Mo2Rh9Cu (space group P4/mmm) by r²SCAN => plasma frequency ωp 5.09 eV, RMS Fermi velocity 4.57 ×10⁵ m/s, ρλ 9.13 ×10⁻¹⁶ Ω m², lowest free-carrier plasma energy 4.00 eV, largest principal value of ωp 5.56 eV, resistivity–mean free path product along the best axis 7.63 ×10⁻¹⁶ Ω m²
monoclinic SrCu2 (space group C2/m, monoclinic) by r²SCAN => plasma frequency ωp 4.37 eV, RMS Fermi velocity 5.75 ×10⁵ m/s, ρλ 15.7 ×10⁻¹⁶ Ω m², lowest free-carrier plasma energy 3.18 eV, largest principal value of ωp 4.99 eV, resistivity–mean free path product along the best axis 12.6 ×10⁻¹⁶ Ω m²
tetragonal CoPd4Pt5 (space group P4/mmm, tetragonal) by r²SCAN => plasma frequency ωp 6.17 eV, RMS Fermi velocity 3.93 ×10⁵ m/s, ρλ 6.47 ×10⁻¹⁶ Ω m², lowest free-carrier plasma energy 4.81 eV, largest principal value of ωp 6.76 eV, resistivity–mean free path product along the best axis 5.36 ×10⁻¹⁶ Ω m²
ScAu4 (space group I4/m) by r²SCAN => plasma frequency ωp 4.70 eV, RMS Fermi velocity 7.19 ×10⁵ m/s, ρλ 16.9 ×10⁻¹⁶ Ω m², lowest free-carrier plasma energy 4.59 eV, largest principal value of ωp 4.75 eV, resistivity–mean free path product along the best axis 16.9 ×10⁻¹⁶ Ω m²
tetragonal Pd5Pt4In4 (space group I4/m, tetragonal) by r²SCAN => plasma frequency ωp 4.69 eV, RMS Fermi velocity 5.87 ×10⁵ m/s, ρλ 14.8 ×10⁻¹⁶ Ω m², lowest free-carrier plasma energy 4.13 eV, largest principal value of ωp 4.95 eV, resistivity–mean free path product along the best axis 14.3 ×10⁻¹⁶ Ω m²
cubic Sc12Co6Si (space group Im-3, cubic) by r²SCAN => plasma frequency ωp 1.31 eV, RMS Fermi velocity 1.72 ×10⁵ m/s, ρλ 52.5 ×10⁻¹⁶ Ω m², transport spin polarization 17 %
LaPd3Al2 (space group P6/mmm) by r²SCAN => plasma frequency ωp 5.20 eV, RMS Fermi velocity 6.16 ×10⁵ m/s, ρλ 12.0 ×10⁻¹⁶ Ω m², lowest free-carrier plasma energy 3.69 eV, largest principal value of ωp 7.33 eV, resistivity–mean free path product along the best axis 6.78 ×10⁻¹⁶ Ω m²
orthorhombic Ca6IrZn (space group Amm2, orthorhombic) by r²SCAN => plasma frequency ωp 2.64 eV, RMS Fermi velocity 3.60 ×10⁵ m/s, ρλ 27.9 ×10⁻¹⁶ Ω m², lowest free-carrier plasma energy 2.39 eV, largest principal value of ωp 2.84 eV, resistivity–mean free path product along the best axis 25.7 ×10⁻¹⁶ Ω m²
V11W2 (space group R-3m) by r²SCAN => plasma frequency ωp 2.58 eV, RMS Fermi velocity 2.48 ×10⁵ m/s, ρλ 21.0 ×10⁻¹⁶ Ω m², lowest free-carrier plasma energy 2.51 eV, largest principal value of ωp 2.71 eV, resistivity–mean free path product along the best axis 20.2 ×10⁻¹⁶ Ω m²
orthorhombic TiRuSi (space group Ima2, orthorhombic) by r²SCAN => plasma frequency ωp 1.92 eV, RMS Fermi velocity 2.54 ×10⁵ m/s, ρλ 36.5 ×10⁻¹⁶ Ω m², lowest free-carrier plasma energy 1.32 eV, largest principal value of ωp 2.71 eV, resistivity–mean free path product along the best axis 20.4 ×10⁻¹⁶ Ω m²
orthorhombic Ca3Mg4Rh4 (space group Immm, orthorhombic) by r²SCAN => plasma frequency ωp 3.49 eV, RMS Fermi velocity 4.82 ×10⁵ m/s, ρλ 20.9 ×10⁻¹⁶ Ω m², lowest free-carrier plasma energy 2.97 eV, largest principal value of ωp 4.13 eV, resistivity–mean free path product along the best axis 14.9 ×10⁻¹⁶ Ω m²
orthorhombic Sr2Ag5Ga5 (space group Pmmm, orthorhombic) by r²SCAN => plasma frequency ωp 5.53 eV, RMS Fermi velocity 8.17 ×10⁵ m/s, ρλ 14.2 ×10⁻¹⁶ Ω m², lowest free-carrier plasma energy 4.80 eV, largest principal value of ωp 6.04 eV, resistivity–mean free path product along the best axis 12.6 ×10⁻¹⁶ Ω m²
orthorhombic Sr2AuGa5 (space group Cmcm, orthorhombic) by r²SCAN => plasma frequency ωp 3.39 eV, RMS Fermi velocity 5.22 ×10⁵ m/s, ρλ 24.0 ×10⁻¹⁶ Ω m², lowest free-carrier plasma energy 2.60 eV, largest principal value of ωp 3.73 eV, resistivity–mean free path product along the best axis 19.1 ×10⁻¹⁶ Ω m²
orthorhombic Sc5Si6 (space group Cmmm, orthorhombic) by r²SCAN => plasma frequency ωp 3.27 eV, RMS Fermi velocity 4.48 ×10⁵ m/s, ρλ 21.5 ×10⁻¹⁶ Ω m², lowest free-carrier plasma energy 2.17 eV, largest principal value of ωp 4.58 eV, resistivity–mean free path product along the best axis 11.0 ×10⁻¹⁶ Ω m²
hexagonal Fe2B3 (space group P6_3/mmc, hexagonal) by r²SCAN => plasma frequency ωp 3.24 eV, RMS Fermi velocity 3.45 ×10⁵ m/s, ρλ 17.3 ×10⁻¹⁶ Ω m², lowest free-carrier plasma energy 2.82 eV, largest principal value of ωp 3.43 eV, resistivity–mean free path product along the best axis 15.0 ×10⁻¹⁶ Ω m²
tetragonal YRh2P2 (space group P4/nmm, tetragonal) by r²SCAN => plasma frequency ωp 3.56 eV, RMS Fermi velocity 4.18 ×10⁵ m/s, ρλ 18.0 ×10⁻¹⁶ Ω m², lowest free-carrier plasma energy 2.83 eV, largest principal value of ωp 3.87 eV, resistivity–mean free path product along the best axis 15.5 ×10⁻¹⁶ Ω m²